Q: What does r2SCAN meta-GGA give for tetragonal Zr3Ni2Ru (P4/mmm)?
A: The mean Bader charge on zirconium atoms is 1.43 e, the mean Bader charge on nickel atoms is -1.35 e and the mean Bader charge on ruthenium atoms is -1.57 e.

Q: What does r²SCAN+U give for triclinic LiMnHP2O7 (P-1)?
A: The mean Bader charge on lithium atoms is 0.93 e, the mean Bader charge on manganese atoms is 1.62 e, the mean Bader charge on hydrogen atoms is 0.67 e, the mean Bader charge on phosphorus atoms is 3.88 e and the mean Bader charge on oxygen atoms is -1.57 e.

Q: What does r²SCAN+rVV10 give for triclinic C18H17Cl2NO5 (P1)?
A: The mean Bader charge on carbon atoms is 0.19 e, the mean Bader charge on hydrogen atoms is 0.08 e, the mean Bader charge on oxygen atoms is -0.90 e, the mean Bader charge on nitrogen atoms is 0.37 e and the mean Bader charge on chlorine atoms is -0.29 e.

Task: estimate the r2SCAN meta-GGA result for tetragonal CaRh2Zn4 (P42/mnm).
Answer: mean Bader charge on calcium atoms 1.40 e, mean Bader charge on rhodium atoms -1.00 e and mean Bader charge on zinc atoms 0.15 e

Q: What does r2SCAN meta-GGA give for triclinic TiVW (P-1)?
A: The mean Bader charge on titanium atoms is 0.50 e, the mean Bader charge on vanadium atoms is 0.32 e and the mean Bader charge on tungsten atoms is -0.82 e.

Q: What does r²SCAN+rVV10 give for monoclinic In2SnBr2Cl2 (C2/m)?
A: The mean Bader charge on indium atoms is 0.76 e, the mean Bader charge on tin atoms is 1.28 e, the mean Bader charge on bromine atoms is -0.67 e and the mean Bader charge on chlorine atoms is -0.73 e.

Task: estimate the r²SCAN+rVV10 result for CeAuBi2 (P4/nmm).
Answer: mean Bader charge on cerium atoms 1.47 e, mean Bader charge on gold atoms -0.73 e and mean Bader charge on bismuth atoms -0.37 e

Q: What does r²SCAN+rVV10 give for monoclinic AgPtCl6 (C2/c)?
A: The mean Bader charge on silver atoms is 0.83 e, the mean Bader charge on platinum atoms is 1.08 e and the mean Bader charge on chlorine atoms is -0.32 e.